Computed values

Formula & Space group & Theory & Result \\
\hline
copper nickel selenide Cu$_2$NiSe$_4$ & P-1, #2 & r2SCAN & E_above_hull 64 meV/atom; cohesive energy of the solid 3.41 eV per atom; DOS at E$_F$ 0.49 per eV per atom; unrenormalised electronic heat capacity coefficient 8.12 mJ/(mol K²); crystal density 6.63 g cm⁻³ \\
intermetallic CaScPd$_2$Al$_4$ & Amm2, #38 & r2SCAN & E_above_hull 31 meV/atom; cohesive energy of the solid 4.31 eV per atom; DOS at E$_F$ 0.50 per eV per atom; unrenormalised electronic heat capacity coefficient 9.44 mJ/(mol K²); crystal density 4.60 g cm⁻³ \\
lanthanum rhodium silicide LaRh$_5$Si$_2$ & Immm, #71 & r2SCAN & E_above_hull 17 meV/atom; cohesive energy of the solid 5.90 eV per atom; DOS at E$_F$ 0.49 per eV per atom; unrenormalised electronic heat capacity coefficient 9.20 mJ/(mol K²); crystal density 9.17 g cm⁻³ \\
intermetallic MnPd$_5$In$_2$ & Fmmm, #69 & r2SCAN & E_above_hull 74 meV/atom; cohesive energy of the solid 4.05 eV per atom; DOS at E$_F$ 0.31 per eV per atom; unrenormalised electronic heat capacity coefficient 5.92 mJ/(mol K²); crystal density 10.5 g cm⁻³ \\
intermetallic Mg$_2$HfAl$_5$ & I4/mmm, #139 & r2SCAN & E_above_hull 46 meV/atom; cohesive energy of the solid 3.65 eV per atom; DOS at E$_F$ 0.34 per eV per atom; unrenormalised electronic heat capacity coefficient 6.40 mJ/(mol K²); crystal density 4.25 g cm⁻³; formation energy per atom including spin-orbit coupling -0.181 eV per atom \\
IrBi4Br2 & C2/m & r2SCAN+rVV10 & E_above_hull 56 meV/atom; cohesive energy of the solid 3.26 eV per atom; DOS at E$_F$ 0.07 per eV per atom; unrenormalised electronic heat capacity coefficient 1.12 mJ/(mol K²); crystal density 8.96 g cm⁻³; formation energy per atom including spin-orbit coupling -0.252 eV per atom \\
Na3CeZr2S6 & C2/m & r2SCAN & E_above_hull 51 meV/atom; cohesive energy of the solid 4.84 eV per atom; DOS at E$_F$ 0.36 per eV per atom; unrenormalised electronic heat capacity coefficient 10.2 mJ/(mol K²); crystal density 3.75 g cm⁻³ \\
silver protactinium bromide Ag$_2$PaBr$_8$ & C2/m, #12 & r2SCAN+rVV10 & E_above_hull 54 meV/atom; cohesive energy of the solid 3.26 eV per atom; DOS at E$_F$ 0.17 per eV per atom; unrenormalised electronic heat capacity coefficient 4.3 mJ/(mol K²); crystal density 4.98 g cm⁻³; formation energy per atom including spin-orbit coupling -0.983 eV per atom \\
calcium ruthenium platinum nitride Ca$_2$RuPtN & P4/mmm, #123 & r2SCAN & E_above_hull 134 meV/atom; cohesive energy of the solid 4.85 eV per atom; DOS at E$_F$ 0.39 per eV per atom; unrenormalised electronic heat capacity coefficient 4.65 mJ/(mol K²); crystal density 7.25 g cm⁻³; formation energy per atom including spin-orbit coupling -0.636 eV per atom \\
Sr2Pt4AuGe3 & P-4m2 & r2SCAN & E_above_hull 48 meV/atom; cohesive energy of the solid 4.90 eV per atom; DOS at E$_F$ 0.44 per eV per atom; unrenormalised electronic heat capacity coefficient 10.5 mJ/(mol K²); crystal density 11.27 g cm⁻³; formation energy per atom including spin-orbit coupling -0.738 eV per atom \\
intermetallic TiCrRh$_6$ & P4/mmm, #123 & r2SCAN & E_above_hull 17 meV/atom; cohesive energy of the solid 5.50 eV per atom; DOS at E$_F$ 0.86 per eV per atom; unrenormalised electronic heat capacity coefficient 16.24 mJ/(mol K²); crystal density 10.83 g cm⁻³ \\
Ti6GeTe2 & P-62m & r2SCAN & E_above_hull 52 meV/atom; cohesive energy of the solid 4.62 eV per atom; DOS at E$_F$ 0.71 per eV per atom; unrenormalised electronic heat capacity coefficient 15.03 mJ/(mol K²); crystal density 6.31 g cm⁻³; formation energy per atom including spin-orbit coupling -0.560 eV per atom \\
NaCdIn2 & Cmcm & r2SCAN & E_above_hull 0.0 meV/atom; cohesive energy of the solid 1.92 eV per atom; DOS at E$_F$ 0.23 per eV per atom; unrenormalised electronic heat capacity coefficient 2.16 mJ/(mol K²); crystal density 5.91 g cm⁻³ \\
intermetallic YPd$_4$Au$_8$ & I4/mmm, #139 & r2SCAN & E_above_hull 53 meV/atom; cohesive energy of the solid 3.98 eV per atom; DOS at E$_F$ 0.30 per eV per atom; unrenormalised electronic heat capacity coefficient 9.4 mJ/(mol K²); crystal density 14.73 g cm⁻³; formation energy per atom including spin-orbit coupling -0.292 eV per atom \\
thorium rhenium iodide ThReI & R-3m, #166 & r2SCAN+rVV10 & E_above_hull 0.0 meV/atom; cohesive energy of the solid 6.00 eV per atom; DOS at E$_F$ 0.52 per eV per atom; unrenormalised electronic heat capacity coefficient 3.66 mJ/(mol K²); crystal density 9.74 g cm⁻³; formation energy per atom including spin-orbit coupling -0.712 eV per atom \\
ordered HfGa$_{0.5}$Al$_{1.5}$ & R-3m, #166 & r2SCAN & E_above_hull 8 meV/atom; cohesive energy of the solid 4.90 eV per atom; DOS at E$_F$ 0.23 per eV per atom; unrenormalised electronic heat capacity coefficient 1.65 mJ/(mol K²); crystal density 8.32 g cm⁻³; formation energy per atom including spin-orbit coupling -0.506 eV per atom \\
intermetallic La$_4$NiAg & P2$_1$/m, #11 & r2SCAN & E_above_hull 27 meV/atom; cohesive energy of the solid 4.05 eV per atom; DOS at E$_F$ 0.79 per eV per atom; unrenormalised electronic heat capacity coefficient 11.22 mJ/(mol K²); crystal density 6.60 g cm⁻³ \\
PdSiTe$_4$ & Cmc2$_1$, #36 & r2SCAN+rVV10 & E_above_hull 84 meV/atom; cohesive energy of the solid 3.35 eV per atom; DOS at E$_F$ 0.29 per eV per atom; unrenormalised electronic heat capacity coefficient 4.14 mJ/(mol K²); crystal density 6.35 g cm⁻³; formation energy per atom including spin-orbit coupling -0.127 eV per atom \\
lanthanum iridium platinum phosphide LaIrPtP$_2$ & P4/nmm, #129 & r2SCAN & E_above_hull 60 meV/atom; cohesive energy of the solid 5.87 eV per atom; DOS at E$_F$ 0.36 per eV per atom; unrenormalised electronic heat capacity coefficient 4.30 mJ/(mol K²); crystal density 11.14 g cm⁻³; formation energy per atom including spin-orbit coupling -1.156 eV per atom \\
hafnium niobium boride Hf$_2$NbB$_2$ & P4/mbm, #127 & r2SCAN & E_above_hull 97 meV/atom; cohesive energy of the solid 6.88 eV per atom; DOS at E$_F$ 0.73 per eV per atom; unrenormalised electronic heat capacity coefficient 8.60 mJ/(mol K²); crystal density 11.27 g cm⁻³; formation energy per atom including spin-orbit coupling -0.570 eV per atom \\
manganese aluminum silicide Mn$_2$Al$_3$Si$_2$ & Cm, #8 & r2SCAN & E_above_hull 130 meV/atom; cohesive energy of the solid 3.94 eV per atom; DOS at E$_F$ 0.28 per eV per atom; unrenormalised electronic heat capacity coefficient 4.69 mJ/(mol K²); crystal density 4.45 g cm⁻³ \\
intermetallic TiRh$_4$Al$_3$ & P4/mmm, #123 & r2SCAN & E_above_hull 11 meV/atom; cohesive energy of the solid 5.76 eV per atom; DOS at E$_F$ 0.51 per eV per atom; unrenormalised electronic heat capacity coefficient 9.60 mJ/(mol K²); crystal density 8.24 g cm⁻³ \\
magnesium indium tin sulfide MgIn$_4$SnS$_8$ & R3m, #160 & r2SCAN & E_above_hull 74 meV/atom; cohesive energy of the solid 3.52 eV per atom; DOS at E$_F$ 0.20 per eV per atom; unrenormalised electronic heat capacity coefficient 6.4 mJ/(mol K²); crystal density 4.29 g cm⁻³; formation energy per atom including spin-orbit coupling -0.790 eV per atom \\
CuPt2Se4 & Fd-3m & r2SCAN & E_above_hull 45 meV/atom; cohesive energy of the solid 3.98 eV per atom; DOS at E$_F$ 0.58 per eV per atom; unrenormalised electronic heat capacity coefficient 9.59 mJ/(mol K²); crystal density 8.88 g cm⁻³; formation energy per atom including spin-orbit coupling -0.343 eV per atom \\
tungsten aluminum germanide WAlGe & I4mm, #107 & r2SCAN & E_above_hull 84 meV/atom; cohesive energy of the solid 5.16 eV per atom; DOS at E$_F$ 0.45 per eV per atom; unrenormalised electronic heat capacity coefficient 3.18 mJ/(mol K²); crystal density 10.47 g cm⁻³; formation energy per atom including spin-orbit coupling 0.001 eV per atom \\
FeCo4Ga5 & P4/mmm & r2SCAN & E_above_hull 75 meV/atom; cohesive energy of the solid 3.92 eV per atom; DOS at E$_F$ 0.23 per eV per atom; unrenormalised electronic heat capacity coefficient 5.3 mJ/(mol K²); crystal density 8.93 g cm⁻³ \\
intermetallic Ca$_3$Cu$_2$Au$_4$ & C2/m, #12 & r2SCAN & E_above_hull 45 meV/atom; cohesive energy of the solid 3.68 eV per atom; DOS at E$_F$ 0.33 per eV per atom; unrenormalised electronic heat capacity coefficient 7.11 mJ/(mol K²); crystal density 9.01 g cm⁻³; formation energy per atom including spin-orbit coupling -0.600 eV per atom \\
neptunium cobalt germanide NpCo$_2$Ge$_2$ & I4/mmm, #139 & r2SCAN & E_above_hull 0.0 meV/atom; cohesive energy of the solid 4.76 eV per atom; DOS at E$_F$ 0.51 per eV per atom; unrenormalised electronic heat capacity coefficient 6.00 mJ/(mol K²); crystal density 10.22 g cm⁻³; formation energy per atom including spin-orbit coupling -0.426 eV per atom \\
intermetallic CrCo$_2$Pt & P4/mmm, #123 & r2SCAN & E_above_hull 158 meV/atom; cohesive energy of the solid 4.74 eV per atom; DOS at E$_F$ 0.65 per eV per atom; unrenormalised electronic heat capacity coefficient 6.12 mJ/(mol K²); crystal density 12.03 g cm⁻³; formation energy per atom including spin-orbit coupling -0.078 eV per atom \\
intermetallic IrPd$_2$Zn$_3$Ga$_3$ & P-62m, #189 & r2SCAN & E_above_hull 96 meV/atom; cohesive energy of the solid 3.53 eV per atom; DOS at E$_F$ 0.27 per eV per atom; unrenormalised electronic heat capacity coefficient 5.85 mJ/(mol K²); crystal density 10.1 g cm⁻³; formation energy per atom including spin-orbit coupling -0.386 eV per atom \\
Pd4Cu5Ag & P4/mmm & r2SCAN & E_above_hull 20 meV/atom; cohesive energy of the solid 3.97 eV per atom; DOS at E$_F$ 0.26 per eV per atom; unrenormalised electronic heat capacity coefficient 6.2 mJ/(mol K²); crystal density 10.52 g cm⁻³ \\
intermetallic TiNbSn & P6$_3$/mmc, #194 & r2SCAN & E_above_hull 14 meV/atom; cohesive energy of the solid 5.11 eV per atom; DOS at E$_F$ 0.85 per eV per atom; unrenormalised electronic heat capacity coefficient 6.03 mJ/(mol K²); crystal density 7.81 g cm⁻³; formation energy per atom including spin-orbit coupling -0.316 eV per atom \\